Computed values

r2SCAN predicts that Hf3PdAl3Si2 in P-62m has an unsigned quadrupole coupling constant (QCC) of Pd of 37.1 MHz, a highest zero-field quadrupole resonance frequency of the Pd nuclei of 11.1 MHz, a principal component of the electric field gradient at the aluminum site of -1.31 ×10²¹ V/m², an electric field gradient asymmetry η at the aluminum nucleus of 0.53, an unsigned quadrupole coupling constant (QCC) of Al of 4.66 MHz and a highest zero-field quadrupole resonance frequency of the Al nuclei of 1.33 MHz. r2SCAN predicts that monoclinic AlZn2Ag6 in C2/c, monoclinic has an unsigned quadrupole coupling constant (QCC) of Al of 0.768 MHz and a highest zero-field quadrupole resonance frequency of the Al nuclei of 0.211 MHz. r2SCAN+rVV10 gives monoclinic Sr2GeSbAs in P21/m, monoclinic an unsigned quadrupole coupling constant (QCC) of Sb of 344 MHz, a highest zero-field quadrupole resonance frequency of the Sb nuclei of 94.2 MHz, a principal component of the electric field gradient at the arsenic site of 18.4 ×10²¹ V/m², an electric field gradient asymmetry η at the arsenic nucleus of 0.10, an unsigned quadrupole coupling constant (QCC) of As of 138 MHz and a highest zero-field quadrupole resonance frequency of the As nuclei of 69.2 MHz. r2SCAN+rVV10 gives Cs2Sr2BiP in P4mm an unsigned quadrupole coupling constant (QCC) of Bi of 154 MHz, a highest zero-field quadrupole resonance frequency of the Bi nuclei of 25.7 MHz, a principal component of the electric field gradient at the phosphorus site of 0.86 ×10²¹ V/m² and an electric field gradient asymmetry η at the phosphorus nucleus of 0.00. r2SCAN gives monoclinic ReLaBaN4 in P21/m, monoclinic an unsigned quadrupole coupling constant (QCC) of La of 57.2 MHz, a highest zero-field quadrupole resonance frequency of the La nuclei of 11.7 MHz, a principal component of the electric field gradient at the rhenium site of -13.8 ×10²¹ V/m², an electric field gradient asymmetry η at the rhenium nucleus of 0.01, an unsigned quadrupole coupling constant (QCC) of Re of 649 MHz and a highest zero-field quadrupole resonance frequency of the Re nuclei of 195 MHz. r2SCAN predicts that orthorhombic Au2LaSrGe2 in Imm2, orthorhombic has an unsigned quadrupole coupling constant (QCC) of La of 22.2 MHz, a highest zero-field quadrupole resonance frequency of the La nuclei of 4.76 MHz, a principal component of the electric field gradient at the germanium site of -3.83 ×10²¹ V/m², an unsigned quadrupole coupling constant (QCC) of Ge of 18.2 MHz and a highest zero-field quadrupole resonance frequency of the Ge nuclei of 3.00 MHz. r2SCAN gives Zn2MnWN4 in I-42m an unsigned quadrupole coupling constant (QCC) of N of 0.723 MHz and a highest zero-field quadrupole resonance frequency of the N nuclei of 0.694 MHz. r2SCAN+rVV10 predicts that SrMnGe in P4/nmm has an unsigned quadrupole coupling constant (QCC) of Mn of 10.3 MHz, a highest zero-field quadrupole resonance frequency of the Mn nuclei of 3.10 MHz, a principal component of the electric field gradient at the germanium site of 2.65 ×10²¹ V/m², an electric field gradient asymmetry η at the germanium nucleus of 0.00, an unsigned quadrupole coupling constant (QCC) of Ge of 12.6 MHz and a highest zero-field quadrupole resonance frequency of the Ge nuclei of 2.09 MHz. r2SCAN predicts that LiSrHg2F8 in P-1 has an unsigned quadrupole coupling constant (QCC) of Sr of 10.3 MHz and a highest zero-field quadrupole resonance frequency of the Sr nuclei of 1.57 MHz. r2SCAN+rVV10 gives CsMnP2S7 in C2 an unsigned quadrupole coupling constant (QCC) of Mn of 18.7 MHz, a highest zero-field quadrupole resonance frequency of the Mn nuclei of 5.58 MHz, a principal component of the electric field gradient at the phosphorus site of 3.29 ×10²¹ V/m² and an electric field gradient asymmetry η at the phosphorus nucleus of 0.63. r2SCAN+rVV10 gives triclinic CuSb6O16S2 in P-1, triclinic an unsigned quadrupole coupling constant (QCC) of S of 4.08 MHz and a highest zero-field quadrupole resonance frequency of the S nuclei of 2.21 MHz. r2SCAN gives hexagonal Rh3Y2Sb in P63/mmc, hexagonal an unsigned quadrupole coupling constant (QCC) of Sb of 31.2 MHz and a highest zero-field quadrupole resonance frequency of the Sb nuclei of 9.36 MHz.